First-principles data

Ba2AcNbO6 [R-3] / r2SCAN / hole eff. mass (ab plane): 2.0 m_e / hole mass parallel to the c-axis: 2.9 m_e